DFT results

When La3TeS2 [P-3m1, no. 164] is calculated with r2SCAN+rVV10, the permittivity at 633 nm (ε1) is -1.9 and the permittivity at 633 nm (ε2) is 2.5.

When CuMnScSe3 [P21/m] is calculated with DFT (r2SCAN), the quadrupole coupling size (Mn) is 15.1 MHz, the highest NQR line (Mn) is 4.01 MHz, the field gradient Vzz (Sc) is 0.79 ×10²¹ V/m², the field gradient's asymmetry (Sc) is 0.04, the quadrupole coupling size (Sc) is 4.21 MHz and the highest NQR line (Sc) is 0.901 MHz.

When F on Te's site in Ga2Te5 [I4/m] (site 8h at 0.19 0.33 0, in the growth that favours it most) is calculated with r2SCAN+rVV10 with HSE06 band edges (remark: further charges may be stable), the formation energy with Fermi level in mid gap is 1.52 eV.

We ran DFT-PBEsol on Ni3SbSn2 [P6/mmm, no. 191] and found that its lowest optical phonon at the zone centre (negative if imaginary) is 48.00 cm⁻¹.

We ran DFT (r2SCAN) on IrZn7Ge8As12P4 [P1, no. 1] and found that its density is 5.35 g/cm³, its energy above competing phases is 89 meV/atom, its cohesive energy is 3.21 eV/atom and its states at Fermi level is 0.18 per eV per atom.

We ran r2SCAN+rVV10 on V2B3 (111) with a Nb21S8 (110) overlayer and found that its work of separation is 4.30 J/m², its shortest distance across is 2.18 Å and its contact potential is -1.27 eV.

When a vacancy on the tantalum sublattice (V_Ta) in tetragonal barium yttrium tantalate (at the chemical potential limit most favorable to the defect) is calculated with r2SCAN with HSE06 band edges (remark: further charges may be stable), the formation energy with Fermi level in mid gap is 4.12 eV.

When VMo2B4 [Immm, no. 71] is calculated with DFT (r2SCAN), the states at the Fermi level is 0.34 per eV per atom.

We ran DFT (r2SCAN) on TaIr [Pmma, no. 51] and found that its Poisson ratio is 0.36, its density is 19.5 g/cm³ and its hydrostatic bulk modulus is 292 GPa.

When ScNi2Cu [I4/mmm, no. 139] is calculated with DFT (r2SCAN), the resistivity times mean free path along worst axis is 18.1 ×10⁻¹⁶ Ω m².

When Ni4ZnSb [C2/m, no. 12] is calculated with DFT (r2SCAN) (remark: metallic, and in good metals electrons carry most of the heat), the bulk over shear modulus is 3.46, the longitudinal sound speed is 5.08 km/s, the transverse sound speed is 2.32 km/s, the mean sound speed is 2.62 km/s, the Debye temperature is 337 K and the minimum lattice thermal conductivity is 1.0 W/(m K).

When NiAu5 [Amm2] is calculated with DFT (r2SCAN), the net magnetic moment is 0.00 μB per atom.

We ran HSE06 + SOC on electrons in KSbB2O6 [Cc, no. 9] and found that its Seebeck coefficient at 300 K (doping 1e+18 per cm³) is -434 μV/K, its Seebeck coefficient at 300 K (doping 1e+19 per cm³) is -241 μV/K, its Seebeck coefficient at 300 K (doping 1e+20 per cm³) is -85 μV/K and its Seebeck coefficient at 300 K (doping 1e+21 per cm³) is -21 μV/K.

We ran DFT (r2SCAN) on Li4Si2H [Cmmm, no. 65] and found that its plasma frequency is 3.71 eV, its rms Fermi velocity is 9.14 ×10⁵ m/s, its resistivity times mean free path is 33.5 ×10⁻¹⁶ Ω m², its lowest plasma frequency is 1.91 eV, its highest plasma frequency is 5.09 eV and its resistivity times mean free path along best axis is 18.6 ×10⁻¹⁶ Ω m².

When the (111) surface of SrYAlTiO6 [Pc] is calculated with DFT (r2SCAN), the surface energy is 1.43 J/m².

When the (110) L12 Ni3In surface (terminated by a half-occupied layer of Ni, with NiIn beneath) is calculated with DFT (r2SCAN), the tensile surface stress averaged over directions is 1.8 N/m.